F7 Na3 U1 (Cm, monoclinic) was studied in r²SCAN+U, where its electron density of states mass equals 28 m_e, its effective density of conduction states at 300 K equals 3.8e+21 per cm³, its distance to the next conduction band of its spin equals 0.11 eV, its distance to the conduction bottom of the other spin equals 0.90 eV, its hole density of states mass equals 28 m_e and its effective density of valence states at 300 K equals 3.8e+21 per cm³.
BaNb2V2O11 (R-3m) was studied in r2SCAN, where its electron density of states mass equals 1.9 m_e, its effective density of conduction states at 300 K equals 6.5e+19 per cm³, its distance to the next conduction band equals 0.00 eV, its hole mass equals 2.3 m_e, its hole density of states mass equals 3.4 m_e and its effective density of valence states at 300 K equals 1.6e+20 per cm³.
Within r2SCAN, In1 Na2 O4 Tl1 (P2/m, monoclinic) is found to have an electron density of states mass of 0.29 m_e, an effective density of conduction states at 300 K of 3.9e+18 per cm³, a distance to the next conduction band of 3.68 eV, a hole mass of 3.7 m_e, a hole density of states mass of 8.4 m_e and an effective density of valence states at 300 K of 6.1e+20 per cm³.
As4 Ba3 Ge2 (C2/c, monoclinic) was studied in r²SCAN+rVV10, where its electron density of states mass equals 0.70 m_e, its effective density of conduction states at 300 K equals 1.5e+19 per cm³, its distance to the next conduction band equals 0.44 eV, its hole mass equals 1.0 m_e, its hole density of states mass equals 1.6 m_e and its effective density of valence states at 300 K equals 5.1e+19 per cm³.
Within r2SCAN, Ca1 O4 Ru1 (P-1, triclinic) is found to have an electron density of states mass of 16 m_e, an effective density of conduction states at 300 K of 1.6e+21 per cm³, a distance to the next conduction band of its spin of 0.06 eV, a hole mass of 10 m_e, a hole density of states mass of 13 m_e and an effective density of valence states at 300 K of 1.2e+21 per cm³.
Na1 O6 Ta1 Y2 (R3, rhombohedral) was studied in r2SCAN, where its electron density of states mass equals 13 m_e, its effective density of conduction states at 300 K equals 1.2e+21 per cm³, its distance to the next conduction band equals 0.03 eV, its hole mass equals 12 m_e, its hole density of states mass equals 30 m_e and its effective density of valence states at 300 K equals 4.1e+21 per cm³.
Within r2SCAN, Au1 Li1 S1 (Fddd, orthorhombic) is found to have an electron density of states mass of 0.25 m_e, an effective density of conduction states at 300 K of 3e+18 per cm³, a distance to the next conduction band of 0.69 eV, a hole mass of 0.78 m_e, a hole density of states mass of 1.5 m_e and an effective density of valence states at 300 K of 4.4e+19 per cm³.
vanadium dioxide(M1) (P21/c, monoclinic) was studied in r²SCAN+U, where its electron density of states mass equals 1.8 m_e, its effective density of conduction states at 300 K equals 6.1e+19 per cm³, its distance to the next conduction band of its spin equals 0.00 eV, its distance to the conduction bottom of the other spin equals 0.92 eV, its hole mass equals 3.1 m_e and its hole density of states mass equals 2.7 m_e.
Within r²SCAN+rVV10, CsCd4As3 (P4/mmm) is found to have an electron density of states mass of 0.16 m_e, an effective density of conduction states at 300 K of 1.7e+18 per cm³, a distance to the next conduction band of 0.01 eV, a hole mass of 0.72 m_e, a hole density of states mass of 0.80 m_e and an effective density of valence states at 300 K of 1.8e+19 per cm³.
Within r2SCAN, O4 Sn2 Ti1 (P42/mbc, tetragonal) is found to have an electron density of states mass of 1.9 m_e, an effective density of conduction states at 300 K of 6.5e+19 per cm³, a distance to the next conduction band of 0.04 eV, a hole mass of 1.2 m_e, a hole density of states mass of 2.8 m_e and an effective density of valence states at 300 K of 1.2e+20 per cm³.
Rb2HgF5 (C2/c) was studied in r2SCAN, where its electron density of states mass equals 18 m_e, its effective density of conduction states at 300 K equals 2e+21 per cm³, its distance to the next conduction band of its spin equals 0.00 eV, its hole mass equals 2.2 m_e, its hole density of states mass equals 7.6 m_e and its effective density of valence states at 300 K equals 5.3e+20 per cm³.
Within r²SCAN+rVV10, Ac1 Ge1 I1 Mg1 (R-3m, rhombohedral) is found to have an electron density of states mass of 1.4 m_e, an effective density of conduction states at 300 K of 4e+19 per cm³, a distance to the next conduction band of 0.15 eV, a hole mass of 3.1 m_e, a hole density of states mass of 5.1 m_e and an effective density of valence states at 300 K of 2.9e+20 per cm³.
Cl6 Er1 Fr2 K1 (Fm-3m, cubic) was studied in r²SCAN+rVV10, where its electron density of states mass equals 0.38 m_e, its effective density of conduction states at 300 K equals 5.9e+18 per cm³, its distance to the next conduction band equals 0.15 eV, its hole mass equals 3.2 m_e, its hole density of states mass equals 11 m_e and its effective density of valence states at 300 K equals 9.4e+20 per cm³.
Within r²SCAN+U+rVV10, Cl8 Mn2 Sb1 Tl1 (C2/m, monoclinic) is found to have an electron density of states mass of 1.1 m_e, an effective density of conduction states at 300 K of 3e+19 per cm³, a distance to the next conduction band of its spin of 0.13 eV, a hole mass of 2.1 m_e, a hole density of states mass of 2.3 m_e and an effective density of valence states at 300 K of 8.9e+19 per cm³.
Ca2MnO4 (Cmce) was studied in r²SCAN+U, where its electron density of states mass equals 1.6 m_e, its effective density of conduction states at 300 K equals 5.1e+19 per cm³, its distance to the next conduction band of its spin equals 1.07 eV, its hole mass equals 2.2 m_e, its hole density of states mass equals 3.0 m_e and its effective density of valence states at 300 K equals 1.3e+20 per cm³.
ordered In0.125Ga0.875Sb (F-43m, cubic) was studied in r²SCAN+rVV10, where its electron density of states mass equals 0.025 m_e, its effective density of conduction states at 300 K equals 9.6e+16 per cm³, its distance to the next conduction band equals 0.26 eV, its hole mass equals 0.28 m_e, its hole density of states mass equals 1.0 m_e and its effective density of valence states at 300 K equals 2.5e+19 per cm³.
Li2 N4 Pu1 U1 (I-4m2, tetragonal) was studied in r2SCAN, where its electron density of states mass equals 7.9 m_e, its effective density of conduction states at 300 K equals 5.5e+20 per cm³, its distance to the next conduction band of its spin equals 0.00 eV, its distance to the conduction bottom of the other spin equals 0.32 eV, its hole mass equals 2.0 m_e and its hole density of states mass equals 2.6 m_e.
Within r2SCAN, ytterbium(II) borohydride (Fddd, orthorhombic) is found to have an electron density of states mass of 0.53 m_e, an effective density of conduction states at 300 K of 9.8e+18 per cm³, a distance to the next conduction band of 0.88 eV, a hole density of states mass of 34 m_e, an effective density of valence states at 300 K of 5e+21 per cm³ and a distance to the next valence band of 0.00 eV.
Rb4Ag2BiSb (Amm2) was studied in r²SCAN+rVV10, where its electron density of states mass equals 0.29 m_e, its effective density of conduction states at 300 K equals 3.9e+18 per cm³, its distance to the next conduction band equals 0.05 eV, its hole mass equals 3.0 m_e, its hole density of states mass equals 7.9 m_e and its effective density of valence states at 300 K equals 5.5e+20 per cm³.
Within r2SCAN, K2TlLaO4 (P2/m) is found to have an electron density of states mass of 0.38 m_e, an effective density of conduction states at 300 K of 5.9e+18 per cm³, a distance to the next conduction band of 3.29 eV, a hole mass of 3.7 m_e, a hole density of states mass of 4.6 m_e and an effective density of valence states at 300 K of 2.5e+20 per cm³.
Within r²SCAN+rVV10, Ce2SiBr2 (R-3m) is found to have an electron density of states mass of 2.1 m_e, an effective density of conduction states at 300 K of 7.9e+19 per cm³, a distance to the next conduction band of its spin of 0.01 eV, a hole mass of 26 m_e, a hole density of states mass of 27 m_e and an effective density of valence states at 300 K of 3.4e+21 per cm³.
Within r2SCAN, Cl6 Li2 Na1 Y1 (R3, rhombohedral) is found to have an electron density of states mass of 14 m_e, an effective density of conduction states at 300 K of 1.3e+21 per cm³, a distance to the next conduction band of 0.01 eV, a hole mass of 6.8 m_e, a hole density of states mass of 9.6 m_e and an effective density of valence states at 300 K of 7.4e+20 per cm³.
MgInGaF6 (P312) was studied in r2SCAN, where its electron density of states mass equals 1.9 m_e, its effective density of conduction states at 300 K equals 6.4e+19 per cm³, its distance to the next conduction band equals 1.36 eV, its hole mass equals 1.7 m_e, its hole density of states mass equals 2.6 m_e and its effective density of valence states at 300 K equals 1.1e+20 per cm³.
Within r²SCAN+rVV10, Cl6 Eu1 Fr2 Rb1 (R-3m, rhombohedral) is found to have an electron density of states mass of 5.4 m_e, an effective density of conduction states at 300 K of 3.2e+20 per cm³, a distance to the next conduction band of its spin of 4.49 eV, a distance to the conduction bottom of the other spin of 3.97 eV, a hole mass of 5.1 m_e and a hole density of states mass of 4.6 m_e.
Ag1 Cl4 Cs2 Rb1 (Cmcm, orthorhombic) was studied in r²SCAN+rVV10, where its electron density of states mass equals 0.55 m_e, its effective density of conduction states at 300 K equals 1e+19 per cm³, its distance to the next conduction band equals 0.18 eV, its hole mass equals 15 m_e, its hole density of states mass equals 12 m_e and its effective density of valence states at 300 K equals 9.9e+20 per cm³.
Within r²SCAN+rVV10, Cl6 K1 Rb2 Tl1 (P21/c, monoclinic) is found to have an electron density of states mass of 1.2 m_e, an effective density of conduction states at 300 K of 3.3e+19 per cm³, a distance to the next conduction band of 0.11 eV, a hole mass of 11 m_e, a hole density of states mass of 14 m_e and an effective density of valence states at 300 K of 1.3e+21 per cm³.
Br6 Cs2 K1 Yb1 (Fm-3m, cubic) was studied in r²SCAN+rVV10, where its electron density of states mass equals 13 m_e, its effective density of conduction states at 300 K equals 1.2e+21 per cm³, its distance to the next conduction band of its spin equals 4.58 eV, its hole mass equals 2.6 m_e, its hole density of states mass equals 6.8 m_e and its effective density of valence states at 300 K equals 4.4e+20 per cm³.
As1 Mn1 O8 Y2 (I-4m2, tetragonal) was studied in r²SCAN+U, where its electron density of states mass equals 12 m_e, its effective density of conduction states at 300 K equals 1.1e+21 per cm³, its distance to the next conduction band of its spin equals 0.41 eV, its hole mass equals 16 m_e, its hole density of states mass equals 10 m_e and its effective density of valence states at 300 K equals 8.5e+20 per cm³.
Within r²SCAN+U, Ac1 F6 Ni1 (C2/m, monoclinic) is found to have an electron density of states mass of 1.3 m_e, an effective density of conduction states at 300 K of 3.7e+19 per cm³, a distance to the conduction bottom of the other spin of 1.48 eV, a hole mass of 1.9 m_e, a hole density of states mass of 2.8 m_e and an effective density of valence states at 300 K of 1.2e+20 per cm³.
As1 Cd3 Cl3 (Pnma, orthorhombic) was studied in r²SCAN+rVV10, where its electron density of states mass equals 0.23 m_e, its effective density of conduction states at 300 K equals 2.8e+18 per cm³, its distance to the next conduction band equals 1.45 eV, its hole mass equals 2.7 m_e, its hole density of states mass equals 3.7 m_e and its effective density of valence states at 300 K equals 1.8e+20 per cm³.
Lu1 Mg1 Rb1 Se3 (Cmcm, orthorhombic) was studied in r²SCAN+rVV10, where its electron density of states mass equals 0.65 m_e, its effective density of conduction states at 300 K equals 1.3e+19 per cm³, its distance to the next conduction band equals 0.32 eV, its hole mass equals 1.0 m_e, its hole density of states mass equals 1.6 m_e and its effective density of valence states at 300 K equals 5.1e+19 per cm³.
Bi1 Br6 K1 Mn1 (P-31c, trigonal) was studied in r²SCAN+U+rVV10, where its electron density of states mass equals 2.2 m_e, its effective density of conduction states at 300 K equals 8.1e+19 per cm³, its distance to the next conduction band of its spin equals 0.00 eV, its hole mass equals 22 m_e, its hole density of states mass equals 14 m_e and its effective density of valence states at 300 K equals 1.3e+21 per cm³.